First-principles data

Q: What does r²SCAN give for Mn2Rh3Si [Cmmm]?
A: The second-order elastic constant C44 is 103 GPa, the second-order elastic constant C55 is 103 GPa and the second-order elastic constant C66 is 85.8 GPa.

Task: estimate the r²SCAN result for Y3Ga4Ge2 [C2/m].
Answer: second-order elastic constant C11 132 GPa, second-order elastic constant C12 65.5 GPa, second-order elastic constant C13 26.7 GPa, second-order elastic constant C22 183 GPa, second-order elastic constant C23 33.8 GPa and second-order elastic constant C33 181 GPa

Task: estimate the r²SCAN result for Sc2MgGa [P4/mmm].
Answer: second-order elastic constant C11 125 GPa, second-order elastic constant C12 11.2 GPa, second-order elastic constant C13 62.3 GPa, second-order elastic constant C33 75.8 GPa, second-order elastic constant C44 66.9 GPa and second-order elastic constant C66 35.9 GPa

Task: estimate the r²SCAN result for V3WRu2 [Cmmm].
Answer: second-order elastic constant C11 424 GPa, second-order elastic constant C12 213 GPa, second-order elastic constant C13 171 GPa, second-order elastic constant C22 426 GPa, second-order elastic constant C23 170 GPa and second-order elastic constant C33 462 GPa

Task: estimate the r2SCAN+rVV10 result for Sr2CuAuSb2 [P-6m2].
Answer: second-order elastic constant C11 135 GPa, second-order elastic constant C12 52.0 GPa, second-order elastic constant C13 25.3 GPa, second-order elastic constant C33 69.1 GPa and second-order elastic constant C44 30.5 GPa

Task: estimate the r2SCAN+rVV10 result for CsKSnSeS2 [C2/m].
Answer: second-order elastic constant C11 34.4 GPa, second-order elastic constant C12 5.1 GPa, second-order elastic constant C13 15.5 GPa, second-order elastic constant C22 39.1 GPa, second-order elastic constant C23 3.5 GPa and second-order elastic constant C33 33.0 GPa

Q: What does r²SCAN give for V3WIr4 [Cmmm]?
A: The second-order elastic constant C44 is 231 GPa, the second-order elastic constant C55 is 178 GPa and the second-order elastic constant C66 is 188 GPa.

Task: estimate the r²SCAN result for Y4GeO8 [Pnma].
Answer: second-order elastic constant C44 52.4 GPa, second-order elastic constant C55 58.8 GPa and second-order elastic constant C66 66.4 GPa

Task: estimate the r²SCAN result for YPt5Ge2 [Immm].
Answer: second-order elastic constant C44 48.8 GPa, second-order elastic constant C55 69.0 GPa and second-order elastic constant C66 46.8 GPa

Task: estimate the r²SCAN result for Sr2Cu3GaGe4 [P-4m2].
Answer: second-order elastic constant C11 119 GPa, second-order elastic constant C12 40.6 GPa, second-order elastic constant C13 62.6 GPa, second-order elastic constant C33 119 GPa, second-order elastic constant C44 40.9 GPa and second-order elastic constant C66 40.6 GPa

Q: What does r²SCAN give for SrRu2GeAs [I4mm]?
A: The second-order elastic constant C11 is 202 GPa, the second-order elastic constant C12 is 76.5 GPa, the second-order elastic constant C13 is 52.3 GPa, the second-order elastic constant C33 is 97.6 GPa, the second-order elastic constant C44 is 57.2 GPa and the second-order elastic constant C66 is 89.9 GPa.

Q: What does r²SCAN give for Hf3CAs [Cmcm]?
A: The second-order elastic constant C44 is 80.5 GPa, the second-order elastic constant C55 is 129 GPa and the second-order elastic constant C66 is 146 GPa.

Q: What does r2SCAN+U give for Li2MnBr4 [Cmmm]?
A: The second-order elastic constant C44 is 15.5 GPa, the second-order elastic constant C55 is 10.1 GPa and the second-order elastic constant C66 is 14.8 GPa.

Task: estimate the r²SCAN result for Ca2Mg3Cu2Ga [Cm].
Answer: second-order elastic constant C11 55.2 GPa, second-order elastic constant C12 33.6 GPa, second-order elastic constant C13 31.9 GPa, second-order elastic constant C22 86.8 GPa, second-order elastic constant C23 31.9 GPa and second-order elastic constant C33 50.0 GPa

Task: estimate the r2SCAN+rVV10 result for Rb2LiNbS4 [P-1].
Answer: second-order elastic constant C24 2.6 GPa, second-order elastic constant C25 -0.3 GPa, second-order elastic constant C26 1.9 GPa, second-order elastic constant C34 -5.5 GPa, second-order elastic constant C35 0.0 GPa and second-order elastic constant C36 -0.4 GPa

Task: estimate the r2SCAN+rVV10 result for BaAu2SiS4 [I222].
Answer: second-order elastic constant C44 5.3 GPa, second-order elastic constant C55 14.2 GPa and second-order elastic constant C66 19.0 GPa